HSE06+BSE gives ZrSi2O6 [P-31m] a binding energy Eb of the lowest-energy direct exciton of 0.779 eV, a first bright exciton energy EX of 5.181 eV and a n_BSE(589 nm) of 2.029.

r²SCAN predicts that Ba₄Mo₃O₁₀ [Cmce, no. 64] (non-spin-polarized) has a ρ of 6.38 g/cm³, a cohesive energy of 5.70 eV atom⁻¹ and a total density of states (TDOS) at EF of 0.888 per eV per atom.

r²SCAN+SOC gives a Cd-for-Ag substitution (CdAg) in Pd₅AgSi [P4/mmm, no. 123] (1/4 substitution) a near-Fermi-level density of states (DOS, window half-width ≈ 0.4 eV) of 0.455 states/eV per atom.

r²SCAN+U gives Cu₂FeO₂(BO₃) [P2₁/c, no. 14] an electron occupation of the 3d subshell per copper atom of 9.2, a mean energy of the filled copper 3d states measured from the valence band edge of -3.64 eV, an electron occupation of the 3d subshell per iron atom of 5.6, a mean energy of the filled iron 3d states measured from the valence band edge of -6.20 eV, an electron occupation of the 2p subshell per boron atom of 1.0 and a mean energy of the filled boron 2p states measured from the valence band edge of -5.52 eV.

r²SCAN gives Li8Rh4O11 [P1] a saturation magnetization of 0.22 T and a spin polarization ratio at the Fermi level of -100 %.

r²SCAN predicts that NiAsSe [Pca2₁, no. 29] has an ε1 at 633 nm of 7.6 and an imaginary relative permittivity (2nk) at 633 nm of 21.

r²SCAN+U predicts that Mn(HF2)2 [Fddd] has an electron effective mass along a of 0.51 m0, a b-axis electron effective mass of 0.53 m0 and a c-axis electron effective mass of 0.57 m0.

r²SCAN gives La₈Au₂Al [Imm2, no. 44] an avg. Bader vol. (La) of 29.8 Å^3, an avg. Bader vol. (Au) of 36.1 Å^3 and an avg. Bader vol. (Al) of 36.9 Å^3.

r²SCAN with HSE06 band edges predicts that Al on Ti's site in RbTiO(PO4) [Pna21] (site 4a at 0.25 0.76 0.82) has an emission linewidth at room temperature for electron capture by the 0 charge state of 0.84 eV.

r²SCAN+DMFT at 600 K with a fixed double counting predicts that D03 Fe3Ga [Fm-3m] (double counting: fixed, bands: r2scan, kelvin: 600) has a share of the density of states projected onto magnetic ions at the poorer gap edge in dynamical mean-field theory (0 if there is no gap or a wide band sets it) of 0.00 % and a DMFT average long-lived local moment per Fe atom of 1.39 μB.

LDA gives the (112̄0) facet of NaCd₄As₃ [R3̄m, no. 166] (slab thickness = 6.7 Å) a near-Fermi-level density of states (DOS, window half-width ≈ 0.2 eV) of 0.122 states/eV per atom.

LDA gives a sheet of MoTlOI₄ [C2, no. 5] (N = 3 layers) (remark: not the ground state) an E_vac − EF of 5.41 eV.

HSE12s predicts that BaAuGa₂ [Cmcm, no. 63] has a volume of 25.2 Å³/atom.

r²SCAN and r²SCAN+rVV10 predicts that MgCdSe₂ [Cm, no. 8] has an optical permittivity ε_opt of 5.17, an ε_ionic of 2.82, a refractive index of 2.27, an optical birefringence of 0.014, a below-gap reflectance of 0.151 and an αel of 15.1 Å³ per formula unit.

r²SCAN+U predicts that LiPm₂FeO₆ [R3̄, no. 148] has a hole effective mass mh* in the (001) plane of 3.6 m0 and a hole mass parallel to the c-axis of 0.83 m0.

r²SCAN predicts that Pa₂GeO₆ [P1̄, no. 2] has a magnetic moment of 0.00 μ_B/atom.